When BaZn2 (space group #74) is calculated with r2SCAN+rVV10, the E_form is -0.20 eV/atom.
We ran r2SCAN+U on LiMoF4 (space group #13) and found that its E_form is -2.90 eV/atom.
We ran r2SCAN meta-GGA on Ag2PbSeI2 (space group #160) and found that its E_form is -0.40 eV/atom.
When Ni5CuGaTe2 (space group #107) is calculated with r2SCAN meta-GGA, the E_form is -0.20 eV/atom.
We ran PET-OMat-S (machine-learned potential) on TaNbTiSi6 (space group #3) and found that its E_form is -0.52 eV/atom.
We ran r2SCAN meta-GGA on NaTmF4 (space group I41/amd) and found that its E_form is -4.04 eV/atom.
We ran r2SCAN+D4 on PHClF (space group #2) and found that its E_form is -1.04 eV/atom.
We ran r2SCAN+rVV10 on MgAlF5 (space group #15) and found that its E_form is -3.84 eV/atom.
We ran r2SCAN meta-GGA on YNiSi (space group #129) and found that its E_form is -0.81 eV/atom.
When BaTa2O3(AsO4)2 (space group #155) is calculated with r2SCAN meta-GGA, the E_form is -2.45 eV/atom.
We ran r2SCAN+rVV10 on CsRbO (space group Pnma) and found that its E_form is -1.12 eV/atom.
When BaAu2Se2 (space group #92) is calculated with r2SCAN meta-GGA, the E_form is -1.02 eV/atom.